Simulation summary

orthorhombic Y2ScRu (#62) by r2SCAN meta-GGA → density of electronic states at ε_F 0.55 per eV per atom
MnRhAs (P-62m) by r2SCAN meta-GGA → density of electronic states at ε_F 0.54 per eV per atom
cubic Sc12Ni6Au (#204) by r2SCAN meta-GGA → density of electronic states at ε_F 0.92 per eV per atom
LiSr2Pd4As3 (P-4m2) by r2SCAN meta-GGA → density of electronic states at ε_F 0.44 per eV per atom
orthorhombic Sr3LaB24 (#65) by r2SCAN meta-GGA → density of electronic states at ε_F 0.052 per eV per atom
tetragonal Ti4VGa5 (#123) by r2SCAN meta-GGA → density of electronic states at ε_F 0.53 per eV per atom
La2Cu2P3 (C2/m) by r2SCAN meta-GGA → density of electronic states at ε_F 0.028 per eV per atom
CrV3Se6 (P-1) by r2SCAN meta-GGA → density of electronic states at ε_F 0.24 per eV per atom
orthorhombic RhPdPt4 (#70) by r2SCAN meta-GGA → density of electronic states at ε_F 1.43 per eV per atom
tetragonal BaPd2Sb2 (#139) by r²SCAN+rVV10 → density of electronic states at ε_F 0.39 per eV per atom
orthorhombic BiCu6Se6 (#62) by r2SCAN meta-GGA → density of electronic states at ε_F 0.29 per eV per atom
La5Bi4Sb (I4/m) by r²SCAN+rVV10 → density of electronic states at ε_F 0.074 per eV per atom
rhombohedral La5Co2B6 (#166) by r2SCAN meta-GGA → density of electronic states at ε_F 0.43 per eV per atom
orthorhombic La2PdZn3 (#25) by r2SCAN meta-GGA → density of electronic states at ε_F 0.70 per eV per atom
orthorhombic ScZrZn3 (#63) by r2SCAN meta-GGA → density of electronic states at ε_F 0.74 per eV per atom
monoclinic YNi2B2 (#15) by r2SCAN meta-GGA → density of electronic states at ε_F 0.44 per eV per atom